First-principles data

Task: estimate the HSE06+MBD-FI result for TiW2O8 (No. 164) (scheme: MBD-FI, parts: layers).
Answer: exfoliation energy at the HSE06+MBD-FI level 32.8 meV/Å²

Task: estimate the HSE06+MBD-FI (on r²SCAN+rVV10's structures) result for SnSb2O6(OH)2 (C2/m) (scheme: MBD-FI, parts: layers).
Answer: exfoliation energy at the HSE06+MBD-FI level 51.5 meV/Å²